We ran r2SCAN+rVV10 on Fm-3m NaF(100) on R-3m NaLuS2(0001) and found that its interfacial work of separation is 0.412 J/m2, its smallest cross-interface atomic separation is 2.15 Å and its interface dipole barrier is 0.839 eV.
We ran r2SCAN+rVV10 on SiSe₂ (010) (Ibam) grown on Ba₂CaWO₆ (110) (I4/m) and found that its interfacial work of separation is 0.31 J/m2, its smallest cross-interface atomic separation is 2.84 Å and its interface dipole barrier is 0.76 eV.
When ZrO₂ (100) (Pca2₁) grown on Si₂N₂O (110) (Cmc2₁) is calculated with r2SCAN+rVV10, the interfacial work of separation is 2.73 J/m2, the smallest cross-interface atomic separation is 1.66 Å and the interface dipole barrier is -0.63 eV.
We ran r2SCAN+rVV10 on Mg (101̄0) (P6₃/mmc) grown on Fe₃C (010) (Pnma) and found that its interfacial work of separation is 1.90 J/m2, its smallest cross-interface atomic separation is 2.25 Å and its interfacial contact potential is -0.409 eV.
When MgSc₂S₄ (110) (Fd3̄m) grown on LaAlO₃ (112̄0) (R3̄c) is calculated with r2SCAN+rVV10, the interfacial work of separation is 1.30 J/m2, the smallest cross-interface atomic separation is 1.90 Å and the interface dipole barrier is 0.66 eV.
When MoSe₂ (0001) (P6₃/mmc) grown on InS (010) (Pnnm) is calculated with r2SCAN+rVV10, the interfacial work of separation is 0.258 J/m2, the smallest cross-interface atomic separation is 3.47 Å and the interface dipole barrier is -0.154 eV.
We ran r2SCAN+rVV10 on V₂AlC (0001) (P6₃/mmc) grown on CuGaS₂ (103) (I4̄2d), coincidence cell 2 (remark: this method failed a lab check: work of separation) and found that its interfacial work of separation is 3.16 J/m2.
We ran r2SCAN+rVV10 on NbN (101̄0) (P6̄m2) grown on Na₃Sb (0001) (P6₃/mmc) (remark: this method failed a lab check: work of separation) and found that its interfacial work of separation is 0.67 J/m2.
We ran r2SCAN+rVV10 on Cmc21 Al4CO4(110) on F-43m BN(111)B and found that its interfacial work of separation is 2.81 J/m2, its smallest cross-interface atomic separation is 1.39 Å and its interface dipole barrier is -1.54 eV.
We ran r2SCAN+rVV10 on AlGaN₂ (100) (Pmc2₁) [wurtzite (11-20)] grown on ZnGeN₂ (010) (Pna2₁) and found that its interfacial work of separation is 4.56 J/m2, its smallest cross-interface atomic separation is 1.86 Å and its interface dipole barrier is -0.69 eV.
When an Ag (111) coating on MoO₃ (100) is calculated with r2SCAN+rVV10 (remark: this method failed a lab check: a work of adhesion's change between two substrates), the interfacial work of separation is 0.69 J/m2, the effective work of adhesion min(W_sep, 2γ_metal) is 0.69 J/m2 and the θc is 116 deg.
When Cmcm ZrSi2(010) on P42/mnm MoO2(100), fit 3 is calculated with r2SCAN+rVV10, the interfacial work of separation is 2.32 J/m2, the smallest cross-interface atomic separation is 2.01 Å and the interfacial contact potential is -2.77 eV.
When CuRhO₂ (011̄2) (R3̄m) grown on FeAs₂ (101) (Pnnm) is calculated with r2SCAN+rVV10, the interfacial work of separation is 2.07 J/m2, the smallest cross-interface atomic separation is 1.98 Å and the interface dipole barrier is 0.01 eV.
We ran r2SCAN+rVV10 on CuMnAs (001) (P4/nmm) grown on Cu (100) (Fm3̄m) and found that its interfacial work of separation is 3.33 J/m2, its smallest cross-interface atomic separation is 2.36 Å and its interfacial contact potential is 0.104 eV.
We ran r2SCAN+rVV10 on KTaO₃ (100) (Pm3̄m) grown on CaSnO₃ (010) (Pnma) and found that its interfacial work of separation is 1.15 J/m2, its smallest cross-interface atomic separation is 2.11 Å and its interface dipole barrier is -2.62 eV.
When La (0001) (P6₃/mmc) grown on NbP (103) (I4₁md) is calculated with r2SCAN+rVV10, the interfacial work of separation is 2.95 J/m2, the smallest cross-interface atomic separation is 2.81 Å and the interfacial contact potential is -1.62 eV.
We ran r2SCAN+rVV10 on IrGe (011) (Pnma) grown on HfSe₃ (001) (P2₁/m) (remark: this method failed a lab check: work of separation) and found that its interfacial work of separation is 0.830 J/m2.
We ran r2SCAN+rVV10 on TiSi₂ (111) (Fddd) grown on Pt₂Si₃ (101̄0) (P6₃/mmc) and found that its interfacial work of separation is 2.23 J/m2, its smallest cross-interface atomic separation is 2.37 Å and its interfacial contact potential is -0.39 eV.
When ScAl₃N₄ (010) (Cm) [wurtzite (11-20)] grown on WS₂ (0001) (P6₃/mmc) is calculated with r2SCAN+rVV10, the interfacial work of separation is 0.42 J/m2, the smallest cross-interface atomic separation is 2.92 Å and the interface dipole barrier is -0.14 eV.
When Fd-3m Bi2Ru2O7(111) on Fddd TiSi2(001) is calculated with r2SCAN+rVV10, the interfacial work of separation is 2.80 J/m2, the smallest cross-interface atomic separation is 1.70 Å and the interfacial contact potential is 1.58 eV.
When CuZn(110) on W2C(101) (ζ-Fe2N structure) is calculated with r2SCAN+rVV10, the interfacial work of separation is 3.17 J/m2, the effective work of adhesion min(W_sep, 2γ_metal) is 3.17 J/m2, the θc is 16.0 deg and the equilibrium interfacial distance d0 is 1.86 Å.
When Al (100) (Fm3̄m) grown on SrS (100) (Fm3̄m) is calculated with r2SCAN+rVV10 (remark: this method failed a lab check: work of separation), the interfacial work of separation is 0.546 J/m2.
We ran r2SCAN+rVV10 on Mg (101̄0) (P6₃/mmc) grown on Ti₃B₄ (001) (Immm) and found that its interfacial work of separation is 1.81 J/m2, its smallest cross-interface atomic separation is 2.70 Å and its interfacial contact potential is -0.19 eV.
When Si₂N₂O (110) (Cmc2₁) grown on RhF₃ (011̄2) (R3̄c) is calculated with r2SCAN+rVV10, the interfacial work of separation is 2.10 J/m2, the smallest cross-interface atomic separation is 1.75 Å and the interface dipole barrier is -1.30 eV.
We ran r2SCAN+rVV10 on an Ag (001) coating on C54-structured TiSi₂ (010) and found that its interfacial work of separation is 1.97 J/m2, its effective work of adhesion min(W_sep, 2γ_metal) is 1.97 J/m2, its θc is 58 deg and its equilibrium interfacial distance d0 is 1.76 Å.
We ran r2SCAN+rVV10 on GaPO₄ (101̄2) (P3₁21) grown on Ca₄Bi₂O (001) (I4/mmm) and found that its interfacial work of separation is 1.49 J/m2, its smallest cross-interface atomic separation is 2.09 Å and its interface dipole barrier is 2.68 eV.
When Fm-3m LiBr(100) on I-4 ZnAl2Se4(100) is calculated with r2SCAN+rVV10, the interfacial work of separation is 0.17 J/m2, the smallest cross-interface atomic separation is 2.84 Å and the interface dipole barrier is 0.29 eV.
When PbS (110) (Fm3̄m) grown on HfO₂ (100) (P4₂/nmc) is calculated with r2SCAN+rVV10, the interfacial work of separation is 0.76 J/m2, the smallest cross-interface atomic separation is 2.34 Å and the interface dipole barrier is 0.08 eV.
When P63/mmc V2AlC(0001) on C2221 Y3TaO7(110) is calculated with r2SCAN+rVV10 (remark: this method failed a lab check: work of separation), the interfacial work of separation is 2.52 J/m2.
When SnSe (100) (Pnma) grown on AgAlSe₂ (101) (I4̄2d) is calculated with r2SCAN+rVV10, the interfacial work of separation is 0.39 J/m2, the smallest cross-interface atomic separation is 2.43 Å and the interface dipole barrier is -1.29 eV.
We ran r2SCAN+rVV10 on InN (112̄0) (P6₃mc) grown on BeTe (110) (F4̄3m) and found that its interfacial work of separation is 0.92 J/m2, its smallest cross-interface atomic separation is 1.57 Å and its interface dipole barrier is 0.06 eV.
We ran r2SCAN+rVV10 on Na (100) (Im3̄m) grown on NbPd₃ (001) (I4/mmm) and found that its interfacial work of separation is 1.43 J/m2, its smallest cross-interface atomic separation is 2.73 Å and its interfacial contact potential is -1.75 eV.